Computed values

Q: What does DFT-PBEsol give for BaCdIn3 (space group I4mm, No. 107)?
A: The elastic stiffness coefficient c33 is 67.71 GPa, the elastic stiffness coefficient c44 is 23.74 GPa, the free-carrier plasma energy averaged over all directions is 4.919 eV, the ω_p (basal plane) is 5.394 eV, the ħω_p,c is 3.793 eV and the ⟨ρλ⟩ (orientational average) is 17.79 10⁻¹⁶ Ω m².

Q: What does PBEsol+D3 give for CsZn2BO3Cl2 (space group R32, No. 155)?
A: The hole effective mass m_h* harmonically averaged over directions is 2.207 mₑ, the isotropic shear modulus μ (Hill approximation) is 11.53 GPa, the VRH Young's modulus is 31.34 GPa, the elastic stiffness coefficient c11 is 96.94 GPa, the elastic stiffness coefficient c12 is 45.88 GPa and the elastic stiffness coefficient c13 is 25.61 GPa.

Task: estimate the r2SCAN+rVV10 result for the (001) surface of La6SiSe2S3 (space group C2/m) (ending in Se over La and, on the other side, ending in La over S).
Answer: average surface formation energy 1.24 J/m² and mean surface stress (f_xx + f_yy)/2 (tension positive) 0.4 N/m

Task: estimate the PET-OMAD-S (machine-learned potential) result for ordered Cu2Si0.25Ge0.75 (space group I4mm, No. 107).
Answer: V/N 13 Å^3/atom

Q: What does r2SCAN+U and HSE06 give for ZnFeO(PO4) (space group Cc, No. 9)?
A: The elastic stiffness constant C11 is 156 GPa, the elastic stiffness constant C12 is 88.6 GPa, the elastic stiffness constant C13 is 81.7 GPa, the elastic stiffness constant C22 is 319 GPa, the elastic stiffness constant C23 is 122 GPa and the elastic stiffness constant C33 is 169 GPa.

Task: estimate the DFT (r2SCAN) result for c-In2O3.
Answer: a 10.16 Å, ρ_calc 7.038 g/cm^3 and nearest-neighbor distance averaged over all atoms 2.141 Å
As measured, it has a = 10.121 Å (cubic bixbyite, single crystal, melt-grown) and a density of 7.18 g/cm³ (bcc).

Q: What does HSE06 + SOC give for electrons in PbBi6O4(PO4)4 (space group P-1)?
A: The maximum PF/τ at 300 K is 7.0 ×10¹⁰ W/(m K² s), the maximum PF/τ at 600 K is 11 ×10¹⁰ W/(m K² s) and the maximum PF/τ at 900 K is 12 ×10¹⁰ W/(m K² s).

Q: What does DFT (r2SCAN) give for CaPd3 (space group I4/mmm, No. 139)?
A: The CIE L* is 77, the CIELAB a* (+ red, − green) is 0.00, the b* coordinate in CIELAB colour space is 4 and the colour coordinate C* (CIELAB) is 4.